Calculated properties

TiZrK2O6 [Cm], under uniaxial strain of +1.6% in the [100] direction by HSE06 => calculated smallest direct gap 4.061 eV, energy relative to the unstrained cell 1.134 meV/atom, uniaxial stress, positive in tension 1.704 GPa
V2WSi6 [C222], +2% uniaxial strain along [001] by MACE-MPA-0 (machine-learned potential) => volume 13.0 Å³/atom
Pd4Nb [I4/m] by r²SCAN => plasma energy 3.8 eV, root mean square Fermi speed 0.37 ×10⁶ m/s, coupling weighted logarithmic mean phonon energy 16 meV, coupling weighted root mean square phonon energy 17 meV, lambda times mean square phonon energy 86 meV², phonon energy below which half of lambda lies 16 meV
SrCaLa2Ir [P4/mmm] by r²SCAN => quadrupole coupling size (Ca) 6.21 MHz, highest NQR line (Ca) 1.33 MHz
InNi2Ho4Ge4 [C2/m] by r²SCAN => interband ε2 (0.5 eV) 34, interband ε2 (0.75 eV) 23, interband ε2 (1 eV) 25, interband ε2 (1.25 eV) 25, interband ε2 (1.5 eV) 22, interband ε2 (2 eV) 21
CsBSe3 [P21/c] by r2SCAN+rVV10 => bulk over shear modulus 2.06, longitudinal sound speed 2.57 km/s, transverse sound speed 1.40 km/s, mean sound speed 1.56 km/s, Debye temperature 152 K, minimum lattice thermal conductivity 0.32 W/(m K)
cubic BP(110) with a cubic ZrO2(111) overlayer by r2SCAN+rVV10 with HSE06 band edges => valence offset (film less substrate) -3.01 eV, conduction offset (film less substrate) 0.0344 eV
Y5Si3 [P63/mcm] by r²SCAN => mean linear thermal expansion (100 K) 6.1 ppm/K, mean linear thermal expansion (200 K) 8.7 ppm/K, mean linear thermal expansion (300 K) 9.4 ppm/K, mean linear thermal expansion (400 K) 9.7 ppm/K, mean linear thermal expansion (500 K) 9.8 ppm/K, mean linear thermal expansion (700 K) 10.0 ppm/K
NpCuO4 [P21/c] by HSE06 => calculated least direct gap 3.00 eV
SiS2-type beryllium diiodide, substitutional Se on the I site (SeI), μ_i fixed by the host's decomposition phases by r2SCAN+rVV10 with HSE06 band edges => formation energy with Fermi level in mid gap 1.41 eV
Sr2BaF7 [C2/m] by r2SCAN + SOC => magnetic anisotropy constant 0.012 MJ/m³, magnetic anisotropy energy 0.013 meV per magnetic atom, spin magnetisation 0.07 T
Al–Si–Ti–O glass (26.4 at.% Al, 8.3 at.% Si, 3 at.% Ti and 62.3 at.% O) by r2SCAN+rVV10 (remark: a learned potential made the glass; this method failed its lab check; its conductivities tend to be low) => Allen-Feldman thermal conductivity (600 K) 1.57 W/(m K)
chalcopyrite lithium aluminum ditelluride by r2SCANh => formation energy -0.90 eV/atom
Pt9NbZr2 [P4/mmm] by r²SCAN => electrons per atom (filled shells, Zr 4d) 2.9, band centre from the Fermi level (filled shells, Zr 4d) -4.60 eV, electrons per atom (filled shells, Nb 4d) 4.1, band centre from the Fermi level (filled shells, Nb 4d) -4.16 eV, electrons per atom (filled shells, Pt 5d) 8.9, band centre from the Fermi level (filled shells, Pt 5d) -4.48 eV
rhombohedral MoB2(10-14)/rhombohedral KLaO2(10-14) by r2SCAN+rVV10 with HSE06 band edges (remark: this method failed a lab check: a barrier's change between two metals on one substrate) => electron barrier 1.93 eV, hole barrier 3.20 eV
Mg4VO5 [I4/m] by r2SCAN+U => free path beyond which half of the heat is carried at 300 K by the Boltzmann equation in r2SCAN+U 71.1 nm, share of the heat-carrying phonons' scattering that is by four-phonon collisions at 300 K by the Boltzmann equation in r2SCAN+U 6.3 %
InHg2RbSe4 [I222] by r2SCAN+rVV10 => mean electron effective mass 0.26 m_e
SnZr2Ca3N6 [C2/m] by r2SCAN + SOC => valence spin splitting 0.00 meV, valence spin splitting coefficient α 0.00 eV Å, conduction spin splitting 0.00 meV, conduction spin splitting coefficient α 0.00 eV Å
I4/mmm MoSi2(001) on Fm-3m CaO(100) by r2SCAN+rVV10 (remark: this method failed a lab check: work of separation) => work of separation 0.889 J/m²
AlSiPS [P3m1] by r2SCAN+rVV10 => gap slope with pressure -286 meV/GPa, calculated gap slope with log volume 7.38 eV, calculated least direct gap slope with log volume 2.42 eV, hydrostatic bulk modulus 25.8 GPa
TiBi12O20 [I23], n-type conduction by HSE06 + SOC => Seebeck coefficient at 600 K (doping 1e+18 per cm³) -631 μV/K, Seebeck coefficient at 600 K (doping 1e+19 per cm³) -433 μV/K, Seebeck coefficient at 600 K (doping 1e+20 per cm³) -241 μV/K, Seebeck coefficient at 600 K (doping 1e+21 per cm³) -77 μV/K
B2AlInPAs3 [Cm] by M06-SX => calculated band gap 0.72 eV
ZnGe2Br6 [C2/c] by r2SCAN+rVV10 => mean Bader basin volume (Zn) 14.0 Å³, mean Bader basin volume (Ge) 19.3 Å³, mean Bader basin volume (Br) 36.1 Å³
Cu3Pt2Ag3 [C2/m] by r²SCAN => mean distance from Pt to its 12 nearest neighbours 2.755 Å, mean distance from Ag to its 12 nearest neighbours 2.755 Å